Simulation summary

Ti<sub>4</sub>CrN<sub>4</sub> in I4/m, tetragonal by PBEsol+DMFT → electronic heat capacity coefficient γ 14.454 mJ/(mol K²)